r2SCAN gives NbV₃Mn₄ (Pmmm, orthorhombic) an ε2 at 3 eV excluding the intraband (Drude) term of 23 and an ε2 at 5 eV excluding the intraband (Drude) term of 10.
r2SCAN gives Sr₄Ag₃In (Pmm2, orthorhombic) an ε2 at 3 eV excluding the intraband (Drude) term of 4.6 and an ε2 at 5 eV excluding the intraband (Drude) term of 3.1.
r2SCAN gives Nb₂SiC (P6₃/mmc, hexagonal) an ε2 at 0.5 eV excluding the intraband (Drude) term of 27, an ε2 at 0.75 eV excluding the intraband (Drude) term of 34, an ε2 at 1 eV excluding the intraband (Drude) term of 19, an ε2 at 1.25 eV excluding the intraband (Drude) term of 23, an ε2 at 1.5 eV excluding the intraband (Drude) term of 27 and an ε2 at 2 eV excluding the intraband (Drude) term of 33.
r2SCAN predicts that Ba₂Zn₃SnGe₄ (P4̄m2, tetragonal) has an ε2 at 3 eV excluding the intraband (Drude) term of 17 and an ε2 at 5 eV excluding the intraband (Drude) term of 6.3.
r2SCAN predicts that Chevrel phase HoMo₆S₈ has an ε2 at 3 eV excluding the intraband (Drude) term of 14 and an ε2 at 5 eV excluding the intraband (Drude) term of 12.
r2SCAN gives NbNi₆Ga (P6̄m2, hexagonal) an ε2 at 3 eV excluding the intraband (Drude) term of 22 and an ε2 at 5 eV excluding the intraband (Drude) term of 8.3.
r2SCAN predicts that VWCrMn (F4̄3m, cubic) has an ε2 at 0.5 eV excluding the intraband (Drude) term of 41, an ε2 at 0.75 eV excluding the intraband (Drude) term of 25, an ε2 at 1 eV excluding the intraband (Drude) term of 29, an ε2 at 1.25 eV excluding the intraband (Drude) term of 31, an ε2 at 1.5 eV excluding the intraband (Drude) term of 28 and an ε2 at 2 eV excluding the intraband (Drude) term of 36.
r2SCAN gives Ag₅TeO₅ (C2/m, monoclinic) an ε2 at 3 eV excluding the intraband (Drude) term of 2.7 and an ε2 at 5 eV excluding the intraband (Drude) term of 4.4.